Computed values

Within HSE06, In<sub>7</sub>Sn<sub>2</sub> (P-31m, #162) is found to have a unit-cell volume (9 atoms) of 241.3 Å³.
Within SevenNet-l3i5 (machine-learned potential), Bi<sub>3</sub>SbSe<sub>3</sub>Te<sub>3</sub> (Cm, #8) is found to have a unit-cell volume (Z = 2) of 660.5 Å³.
Within rigid-ion Morse (force field), ScMgAlO<sub>4</sub> (Imma, #74) is found to have a unit-cell volume of 301.7 Å³, a number of atoms in the cell of 28 and a volume per atom of 10.78 Å³.
Within PBEsol, YAl<sub>4</sub>N<sub>5</sub> (I4/m, #87) is found to have a unit-cell volume (20 atoms) of 194.4 Å³.
Within MACE-MPA-0+D3(BJ) (machine-learned potential), Al<sub>2</sub>TaNbO<sub>8</sub> (Cm, #8) is found to have a unit-cell volume (24 atoms) of 289.3 Å³ and a volume per atom of 12.05 Å³.
Within PBE+D3(BJ), W<sub>2</sub>SeTe<sub>3</sub> (P3m1, #156) is found to have a unit-cell volume of 138.6 Å³ and a number of atoms in the cell of 6.
monoclinic NbTe<sub>2</sub> (C2/m, #12) was studied in PET-OMAD-S (machine-learned potential), where its unit-cell volume equals 457.2 Å³, its number of formula units Z equals 6 and its volume per atom equals 25.40 Å³.
Within r2SCAN, Y<sub>2</sub>BeC<sub>2</sub> (I4/mmm, #139) is found to have a unit-cell volume (10 atoms) of 154.5 Å³ and a volume per atom of 15.45 Å³.
Within r2SCAN+rVV10, K<sub>2</sub>Ba<sub>3</sub>Hf<sub>2</sub>O<sub>5</sub>ClF<sub>5</sub> (P4mm, #99) is found to have a unit-cell volume (Z = 2) of 618.5 Å³.
Ir<sub>2</sub>VO<sub>7</sub> (P-1, #2) was studied in r2SCAN+rVV10, where its unit-cell volume (20 atoms) equals 207.6 Å³.
Within LDA, TiGeSi (C2/c, #15) is found to have a unit-cell volume of 172.0 Å³, a number of formula units Z of 4 and a volume per atom of 14.33 Å³.
V8CrW (C2/m) was studied in HSE06 (remark: doubtful: it relaxed to a cell whose proportions differ from the given one's by over 8%), where its unit-cell volume equals 263.0 Å³, its number of formula units Z equals 2 and its volume per atom equals 13.15 Å³.
UB4 (P4/mbm) was studied in r2SCAN+D3, where its unit-cell volume (Z = 4) equals 199.2 Å³.
Within r2SCAN+SOC, YScRhPt (P4mm, #99) is found to have a unit-cell volume (Z = 1) of 75.17 Å³.
Within PET-MAD-S 1.6 (machine-learned potential), InGaS<sub>3</sub> (R3c, #161) is found to have a unit-cell volume (hexagonal axes) of 605.2 Å³, a number of formula units Z of 6 and a volume per atom of 20.17 Å³.
Within HSE06, GdYO<sub>2</sub>F<sub>2</sub> (C2/m, #12) is found to have a unit-cell volume (24 atoms) of 323.8 Å³.
CsCo<sub>2</sub>NbSe<sub>6</sub> (C2, #5) was studied in r2SCAN, where its unit-cell volume equals 553.2 Å³ and its number of atoms in the cell equals 20.
Within MACE-MPA-0 (machine-learned potential), SnCdSSe (Pmmn) is found to have a unit-cell volume of 195.4 Å³, a number of formula units Z of 2 and a volume per atom of 24.42 Å³.
BiSeBr (Pnma) was studied in r2SCAN+rVV10, where its unit-cell volume equals 357.5 Å³ and its number of formula units Z equals 4.
Within PET-MAD-S 1.6+D3(BJ) (machine-learned potential), InAl<sub>3</sub>P<sub>4</sub> (Pmm2, #25) is found to have a unit-cell volume (8 atoms) of 171.2 Å³.
Within PET-OMat-S (machine-learned potential), Zn<sub>7</sub>CdS<sub>2</sub>Se<sub>2</sub>Te<sub>4</sub> (Pm, #6) is found to have a unit-cell volume (16 atoms) of 422.9 Å³.
cristobalite SiO<sub>2</sub> (P4<sub>1</sub>2<sub>1</sub>2, #92) was studied in LDA, where its unit-cell volume equals 151.5 Å³ and its number of atoms in the cell equals 12.
Sc<sub>5</sub>FePo<sub>6</sub> (P-31m, #162) was studied in PBEsol (remark: not the ground state), where its unit-cell volume (12 atoms) equals 316.4 Å³.
Fr<sub>3</sub>V<sub>2</sub>Br<sub>9</sub> (P6<sub>3</sub>/mmc, #194) was studied in r2SCAN+U+rVV10, where its unit-cell volume (Z = 2) equals 942.8 Å³.
Within r2SCAN, SrGeCO (P3m1, #156) is found to have a unit-cell volume (Z = 1) of 76.56 Å³.
Within MEAM (force field), L12 PdCu3 (Pm-3m) is found to have a unit-cell volume of 48.19 Å³ and a number of formula units Z of 1.
Ir<sub>2</sub>ZnGa (P4/mmm, #123) was studied in PBEsol, where its unit-cell volume (4 atoms) equals 54.04 Å³.
Within r2SCAN, Cs<sub>3</sub>InSn<sub>4</sub> (Pmn2<sub>1</sub>, #31) is found to have a unit-cell volume (16 atoms) of 786.2 Å³.
Within PBE, CsB2F7 (P1) is found to have a unit-cell volume (10 atoms) of 179.6 Å³ and a volume per atom of 17.96 Å³.
Within r2SCAN+U, Na2CaFeO4 (I-4) is found to have a unit-cell volume of 215.0 Å³ and a number of atoms in the cell of 16.
BaSrCa<sub>2</sub>Bi<sub>2</sub>O (I4mm, #107) was studied in BLYP, where its unit-cell volume equals 451.9 Å³ and its number of atoms in the cell equals 14.
Ba<sub>2</sub>PaO<sub>3</sub>N (Immm, #71) was studied in r2SCAN, where its unit-cell volume (14 atoms) equals 266.1 Å³ and its volume per atom equals 19.01 Å³.